Simulation summary

* GaSnO3 (space group P-31m), along: 0 0 1: DFT (PBEsol) ideal tensile strength 9.5 GPa
* NaRuBi₂O₆ (space group R3), Se incorporated on the O sublattice (3-fold site), substitution level 1/18: SCAN+rVV10 electronic DOS in a window of about ±0.4 eV centered on the Fermi energy 0.456 states/eV per atom
* Sc₃As₂ (space group P4/m): r2SCAN meta-GGA bulk elastic modulus 85 GPa
* Ta₃Nb₅ (space group P4/mmm), (110) face, 11.6-Å-thick slab: HSE06 hybrid DFT electronic DOS in a window of about ±0.2 eV centered on the Fermi energy 1.063 states/eV per atom
* La₃Mg₃TlIn₂ (space group P6̄2m): r2SCAN meta-GGA Im ε_inter at ħω = 3 eV 9.5, Im ε_inter at ħω = 5 eV 5.8
* Ba₂Pd₄SnBi₃ (space group P4̄m2): r²SCAN+rVV10 Pd–Bi nearest-neighbor distance 2.76 angstrom, Pd–Sn nearest-neighbor distance 2.76 angstrom, Ba–Pd nearest-neighbor distance 3.60 angstrom
* Li₂CaAg₂Sb₂ (space group R3̄m): HSE06 hybrid DFT calculated band gap Eg 0.0 eV
* YZrRh (space group Pmmn): r2SCAN meta-GGA calculated band gap Eg 0.0 eV